First-principles data

## Hf₂C (P3̄m1, No. 164), lattice parameters set to Nb₂C values
HSE06 results
theoretical energy gap: 0.0 eV

## Pb₄Zn₂S₃Se₃ (C2/m, No. 12), lattice parameters set to Pb₄Sn₂S₃Se₃ values
LDA results
theoretical energy gap: 0.6 eV

## HfZrVS₆ (Cm, No. 8), 2D slab, 2-layer
HSEsol results
theoretical energy gap: 0.8 eV

## TiAl₂ (P2₁/m, No. 11), lattice parameters set to NiAl₂ values
HISS results
theoretical energy gap: 0.0 eV